Simulation summary

- In2SeS (No. 160): PET-OMAD-S+D3(BJ) (machine-learned potential) unit-cell volume (hexagonal axes) 311.3 Å³, number of formula units Z 3, volume per atom 25.94 Å³
- NdRhGe2 (Cmcm): r2SCAN meta-GGA volume of the unit cell (16 atoms) 320.0 Å³
- honeycomb layered Na3Co2SbO6: r2SCAN+U unit-cell volume 265.9 Å³, number of atoms in the cell 24, volume per atom 11.08 Å³
- BaPbSn2O6 (No. 123): MACE-MPA-0 (machine-learned potential) unit cell volume (10 atoms) 143.3 Å³, volume per atom 14.33 Å³
- Cs2NaCmBr6 (Fm-3m): r2SCAN+rVV10 cell volume (40 atoms) 1450 Å³
- CaLaRu2Sn2 (P4mm): mBEEF cell volume V (6 atoms) 146.1 Å³
- SrAg2Te2 (No. 164): WC volume of the unit cell (Z = 1) 140.1 Å³
- GaSb: PET-OMat-S (machine-learned potential) volume of the conventional unit cell (Z = 4) 240.1 Å³
- RuCu (No. 187): r2SCAN meta-GGA unit-cell volume 25.61 Å³, number of atoms in the cell 2, volume per atom 12.81 Å³
- CdZn2STe2 (No. 119): PET-MAD-S 1.6 (machine-learned potential) unit cell volume (12 atoms) 327.2 Å³
- HfMo2Si6 (No. 21): r2SCAN meta-GGA volume of the unit cell 255.2 Å³, number of formula units Z 2, volume per atom 14.18 Å³
- AuCu2 (No. 141): EAM (force field) cell volume 319.7 Å³, number of atoms in the cell 24, volume per atom 13.32 Å³
- Ir3ZnB2 (P6/mmm): r2SCAN meta-GGA conventional cell volume 76.26 Å³, number of atoms in the cell 6
- Ta2Se (No. 12): GGA-PBEsol conventional cell volume (Z = 8) 433.2 Å³
- ScSi2 (I41/amd): WC cell volume 205.7 Å³, number of atoms in the cell 12, volume per atom 17.14 Å³
- La2Cu3ZnSn4 (P-4m2): PET-OMat-S (machine-learned potential) unit-cell volume (10 atoms) 221.5 Å³
- VRuCoPt (No. 47): r2SCAN meta-GGA volume of the conventional unit cell (4 atoms) 51.50 Å³, volume per atom 12.88 Å³
- cubic CsSrCl3 (Pm-3m): r2SCAN meta-GGA unit cell volume 182.2 Å³, number of atoms in the cell 5
- Y2Ni2Al (No. 71): r2SCAN meta-GGA unit cell volume 186.8 Å³, number of formula units Z 2
- NiAlGa (Amm2): HSE06 hybrid DFT volume of the unit cell 179.3 Å³, number of formula units Z 4
- Y2Pd2Pt4B (No. 139): r2SCAN meta-GGA conventional cell volume 292.7 Å³, number of formula units Z 2
- NbWCN (No. 38): r2SCAN meta-GGA unit cell volume (Z = 4) 170.7 Å³, volume per atom 10.67 Å³
- SrHf2Pt2 (No. 139): PET-OMat-S (machine-learned potential) unit cell volume (10 atoms) 238.0 Å³
- La2CoRuO6 (P21/c): r2SCAN+U conventional cell volume 250.4 Å³, number of atoms in the cell 20
- Sr2IrAuC (No. 123): r2SCAN+SOC conventional cell volume 115.3 Å³, number of formula units Z 1
- ScPtP (No. 216): LAK conventional cell volume 222.4 Å³, number of formula units Z 4
- KAuBr4 (No. 15): r2SCAN+rVV10 unit-cell volume 747.1 Å³, number of atoms in the cell 24
- Si2Se (No. 18): r2SCAN+rVV10 volume of the conventional unit cell 132.3 Å³, number of formula units Z 2, volume per atom 22.05 Å³
- Sn3CdO4 (No. 12): rev-vdW-DF2 unit-cell volume 528.9 Å³, number of formula units Z 4, volume per atom 16.53 Å³
- GaAl2As3 (No. 156): PET-MAD-S 1.6 (machine-learned potential) cell volume V 137.3 Å³, number of atoms in the cell 6
- Sr2Ir (I4/mcm): GGA-PBEsol cell volume V (Z = 4) 345.1 Å³
- NaZn2Cl5 (No. 4): r2SCAN+rVV10 unit cell volume (Z = 2) 403.7 Å³